First-principles data

- Mg2AsN3 (Cmc21), (100) surface, ending in Mg over N, from the bulk band edges: r2SCAN meta-GGA VBM depth below vacuum 4.56 eV
- Lu2O5Ti (Cmcm): r2SCAN meta-GGA calculated density 7.10 g/cm^3, decomposition energy ΔE_d (compound minus competing phases) 74 meV atom⁻¹, cohesive energy (E_coh) 7.03 eV atom⁻¹
- AcCe3La2N6 (C2/m): r2SCAN meta-GGA La-5d N(E_F) per eV per La atom 0.40, La-4f N(E_F) per eV per La atom 0.038, Ce-5d N(E_F) per eV per Ce atom 0.18, Ce-4f N(E_F) per eV per Ce atom 1.67, Ac-6d N(E_F) per eV per Ac atom 0.40, Ac-5f N(E_F) per eV per Ac atom 0.043
- junction between In0.4375Ga0.5625As0.5625P0.4375 and AlGaAs (Al fraction 0.5), (001) orientation, at the in-plane lattice constant of In0.4375Ga0.5625As0.5625P0.4375: HSE06 + SOC electron barrier from In0.4375Ga0.5625As0.5625P0.4375 into Al0.5Ga0.5As 0.505 eV, hole barrier from In0.4375Ga0.5625As0.5625P0.4375 into Al0.5Ga0.5As 0.0549 eV, theoretical energy gap of In0.4375Ga0.5625As0.5625P0.4375 1.22 eV, theoretical energy gap of Al0.5Ga0.5As 1.78 eV
- LaS4Sc2Y (P2/m): r2SCAN meta-GGA average Bader charge of La 1.47 e, average Bader charge of Y 1.71 e, average Bader charge of Sc 1.65 e, average Bader charge of S -1.62 e
- CHfInZr (P-3m1): r2SCAN meta-GGA In 5p-band center vs. E_F (occupied states) -2.35 eV, C 2p electron count per atom (filled states) 3.3, C 2p-band center vs. E_F (occupied states) -3.40 eV
- Mg2N3Nb (C2/c), point defect Li_Mg: DD-RSH-CAM charge-state transition level (0/-) referenced to the VBM 0.02 eV, charge-state transition level (0/-) under the CBM 2.78 eV
- CaMgSe2 (P4/mmm): MN15-L electron effective mass 0.33 m_0
- K8OI3Br3 (R-3m): r2SCAN+rVV10 average QTAIM atomic volume of K 22.5 Å^3, average QTAIM atomic volume of O 23.9 Å^3, average QTAIM atomic volume of I 59.6 Å^3, average QTAIM atomic volume of Br 48.2 Å^3
- CuNiP2O7 (P-1): r2SCAN+U nearest-neighbour P–O distance 1.50 angstrom, nearest-neighbour Cu–O distance 1.94 angstrom, nearest-neighbour Ni–O distance 2.03 angstrom
- Br4Cs2I2MnSr (I4/mmm): DFT-LDA net magnetization 0.50 μ_B/atom
- Cu3Sn4U3 (I-43d): r2SCAN meta-GGA density of states at the Fermi energy 0.67 per eV per atom